First-principles data

[N12] FeRuAg2O8 (I-4) (remark: another spin order may be lower): magnetic moment = 1.50 μB per formula unit
[PBEsol+SOC] Fe2Pd (Cmmm) (remark: another spin order may be lower): magnetic moment per formula unit = 5.75 μB
[r²SCAN] Li6PuO6 (R-3m): total magnetic moment = 0.00 μB/formula unit
[r²SCAN] Sr2RhIr3Sb4 (P-4m2): net magnetic moment per formula unit = 0.61 μB